crystal & space group & system & observed & method & remark & refr. index & birefringence \\
\hline
Hf2TiNb3O9N3 & P21 & - & - & HSE06, of the electrons alone, at long wavelengths & - & 2.509 & 0.147 \\
rhombohedral B4C & R-3m & on the r2SCAN+rVV10 structure & refractive index 3.19 (at 18500 nm) & r²SCAN & of the electrons alone, at long wavelengths & 2.80 & 0.282 \\
B1 rubidium chloride & - & - & refractive index 1.479 (at 2000 nm) & r2SCAN0 & of the electrons alone, at long wavelengths & 1.48 & 0.000 \\
barium zincate (BaZnO2) & P3121 & - & - & HSE06, of the electrons alone, at long wavelengths & - & 1.898 & 0.006 \\